Simulation summary

Crystal, Space group, Functional, Result
monoclinic CsCuZrBr6, C2, r²SCAN+rVV10, unit cell volume (18 atoms) 640.8 Å³
pyrite-type GeN2, -, HSE06, unit cell volume (12 atoms) 101.0 Å³
Ba2InTaO6, Fm-3m, PBEsol, unit cell volume (40 atoms) 566.9 Å³; volume per atom 14.17 Å³
matlockite-type SrFCl, P4/nmm, LDA, unit cell volume 110.1 Å³; number of atoms in the cell 6
hexagonal Ti3Mn3BP2, P-62m, r2SCAN, unit cell volume (9 atoms) 109.4 Å³
18R-ZnS, R3m, LDA, unit cell volume (hexagonal axes) 682.4 Å³; number of formula units Z 18
rhombohedral PdAgC2, R-3m, HSE06, "unit cell volume (hexagonal axes, 12 atoms) 149.8 Å³"
trigonal Al3GaTe2Se2, P3m1, PET-OMat-S+D3(BJ) (machine-learned potential), unit cell volume (8 atoms) 218.7 Å³
1T-tin disulfide, -, PET-OMAD-S+D3(BJ) (machine-learned potential), unit cell volume 63.00 Å³; number of atoms in the cell 3
tetragonal hafnium germanate (HfGeO4), I4_1/a, PBEsol, unit cell volume (Z = 4) 244.8 Å³
orthorhombic BaPd, Cmcm, PBEsol, unit cell volume (Z = 4) 231.2 Å³; volume per atom 28.90 Å³
SnCdO2, P4/nmm, PBE+D3(BJ), unit cell volume (Z = 2) 129.9 Å³
LiSeAsTe, Cm, r2SCAN, unit cell volume 196.2 Å³; number of atoms in the cell 8; volume per atom 24.52 Å³
HfSn3O8, P-4m2, PBEsol, unit cell volume 166.0 Å³; number of atoms in the cell 12
orthorhombic CdInNO, Pmc2_1, HISS+SOC, unit cell volume 125.2 Å³; number of atoms in the cell 8
hexagonal Mg3Pd, P6_3cm, r2SCAN, unit cell volume 460.6 Å³; number of atoms in the cell 24
orthorhombic Ru2Rh, Cmcm, r2SCAN, unit cell volume 162.7 Å³; number of formula units Z 4
BaSr2Ti3O9, P4/mmm, PBE, unit cell volume 189.1 Å³; number of formula units Z 1
tetragonal Sn3Zn2S5, I4/mmm, PBE+D3(BJ), unit cell volume 426.4 Å³; number of atoms in the cell 20
Sc3Te4, C2/m, MACE-MPA-0 (machine-learned potential), unit cell volume (Z = 2) 402.1 Å³
tetragonal Na2HgSiS4, I-42m, HSE06, unit cell volume 390.5 Å³; number of formula units Z 2
cubic BeZn3S4, P-43m, PET-OMat-S+D3(BJ) (machine-learned potential), unit cell volume (Z = 1) 143.6 Å³
MgTiCu2, Fm-3m, r2SCAN, unit cell volume 229.9 Å³; number of formula units Z 4; volume per atom 14.37 Å³
tetragonal Cs3RbSe2, I-42d, SevenNet-0+D3(BJ) (machine-learned potential), unit cell volume 1146 Å³; number of formula units Z 4